Calculated properties

compound & symmetry & theory & volume of the unit cell (Z = 2) [Å³] \\
\hline
MgPb2SnS4 & C2/m & PET-OMat-S (machine-learned potential) & 388.7 \\